With DFT-r2SCAN, we obtain for ZrTiGa6 (space group P4/mmm) an unscreened intraband plasma energy of 6.80 eV, a lowest-energy plasmon of 15.18 eV, a quasi-static Q$_{LSPR}$ (−ε$_1$/ε$_2$) at 633 nm of 0.11, a solar absorptivity of the opaque material of 33 %, a visible transmittance T$_{vis}$ at a film thickness of 10 nm of 22 % and a width of the hyperbolic region of 0.00 eV.
Calculations on monoclinic ordered Hf$_{0.75}$Ti$_{0.25}$Si (space group Pm) with DFT-r2SCAN yield an unscreened intraband plasma energy of 2.73 eV, a minimum unscreened plasma energy over polarizations of 2.67 eV, a lowest-energy plasmon of 18.93 eV, a solar absorptivity of the opaque material of 45 %, a visible transmittance T$_{vis}$ at a film thickness of 10 nm of 27 % and a width of the hyperbolic region of 0.00 eV.
Calculations on tetragonal Ba-In-Bi compound BaIn$_2$Bi (space group P4/mmm) with r²SCAN+rVV10 yield an unscreened intraband plasma energy of 5.27 eV, a minimum unscreened plasma energy over polarizations of 5.19 eV, a lowest-energy plasmon of 10.63 eV, a quasi-static Q$_{LSPR}$ (−ε$_1$/ε$_2$) at 633 nm of 0.76, a solar absorptivity of the opaque material of 28 % and a visible transmittance T$_{vis}$ at a film thickness of 10 nm of 27 %.
With DFT-r2SCAN, we obtain for tetragonal Ta$_4$RhSi (tantalum rhodium silicide) (space group P4/mcc) an unscreened intraband plasma energy of 2.57 eV, a minimum unscreened plasma energy over polarizations of 2.34 eV, a lowest-energy plasmon of 18.64 eV, a solar absorptivity of the opaque material of 42 %, a visible transmittance T$_{vis}$ at a film thickness of 10 nm of 19 % and a width of the hyperbolic region of 0.00 eV.
Calculations on tetragonal Ag-In-Sn compound Ag$_{12}$In$_3$Sn (space group P4/mmm) with DFT-r2SCAN yield an unscreened intraband plasma energy of 7.63 eV, a minimum unscreened plasma energy over polarizations of 7.27 eV, a quasi-static Q$_{LSPR}$ (−ε$_1$/ε$_2$) at 633 nm of 3.1, a solar absorptivity of the opaque material of 16 %, a visible transmittance T$_{vis}$ at a film thickness of 10 nm of 40 % and a width of the hyperbolic region of 0.00 eV.
Calculations on orthorhombic Zr-Cu compound ZrCu (space group Pnma) with DFT-r2SCAN yield an unscreened intraband plasma energy of 2.58 eV, a minimum unscreened plasma energy over polarizations of 2.25 eV, a lowest-energy plasmon of 15.12 eV, a quasi-static Q$_{LSPR}$ (−ε$_1$/ε$_2$) at 633 nm of 0.16, a solar absorptivity of the opaque material of 42 % and a visible transmittance T$_{vis}$ at a film thickness of 10 nm of 26 %.
Calculations on tetragonal Ca$_2$Rh$_4$InSb$_3$ (calcium rhodium indium antimonide) (space group P$\bar{4}$m2) with DFT-r2SCAN yield an unscreened intraband plasma energy of 3.57 eV, a minimum unscreened plasma energy over polarizations of 3.02 eV, a lowest-energy plasmon of 13.96 eV, a quasi-static Q$_{LSPR}$ (−ε$_1$/ε$_2$) at 633 nm of 0.33, a solar absorptivity of the opaque material of 41 % and a visible transmittance T$_{vis}$ at a film thickness of 10 nm of 36 %.
With DFT-r2SCAN, we obtain for orthorhombic Sc-Mg-Ag compound Sc$_4$MgAg$_3$ (space group Pmmm) an unscreened intraband plasma energy of 3.81 eV, a minimum unscreened plasma energy over polarizations of 3.48 eV, a lowest-energy plasmon of 11.11 eV, a quasi-static Q$_{LSPR}$ (−ε$_1$/ε$_2$) at 633 nm of 0.26, a solar absorptivity of the opaque material of 43 % and a visible transmittance T$_{vis}$ at a film thickness of 10 nm of 41 %.
With r²SCAN+rVV10, we obtain for SrYBi2 (space group R-3m) an unscreened intraband plasma energy of 3.16 eV, a minimum unscreened plasma energy over polarizations of 2.45 eV, a lowest-energy plasmon of 12.53 eV, a solar absorptivity of the opaque material of 60 %, a visible transmittance T$_{vis}$ at a film thickness of 10 nm of 51 % and a width of the hyperbolic region of 0.00 eV.
With r²SCAN+rVV10, we obtain for tetragonal SrLa$_2$GaN (strontium lanthanum gallium nitride) (space group P4/mmm) an unscreened intraband plasma energy of 2.29 eV, a lowest-energy plasmon of 10.92 eV, a solar absorptivity of the opaque material of 52 %, a visible transmittance T$_{vis}$ at a film thickness of 10 nm of 31 %, a width of the hyperbolic region of 0.00 eV and an interband ε$_2$ averaged over 800–2500 nm of 19.
Calculations on orthorhombic Sr$_2$Au$_3$Ga$_4$Si$_2$ (strontium gold gallium silicide) (space group Cmmm) with DFT-r2SCAN yield an unscreened intraband plasma energy of 5.08 eV, a minimum unscreened plasma energy over polarizations of 3.33 eV, a lowest-energy plasmon of 13.00 eV, a quasi-static Q$_{LSPR}$ (−ε$_1$/ε$_2$) at 633 nm of 0.19, a solar absorptivity of the opaque material of 37 % and a visible transmittance T$_{vis}$ at a film thickness of 10 nm of 29 %.
With DFT-r2SCAN, we obtain for hexagonal Ba-Ni-Au compound BaNi$_3$Au$_2$ (space group P6/mmm) an unscreened intraband plasma energy of 3.82 eV, a minimum unscreened plasma energy over polarizations of 3.18 eV, a lowest-energy plasmon of 16.11 eV, a quasi-static Q$_{LSPR}$ (−ε$_1$/ε$_2$) at 633 nm of 0.05, a solar absorptivity of the opaque material of 44 % and a visible transmittance T$_{vis}$ at a film thickness of 10 nm of 28 %.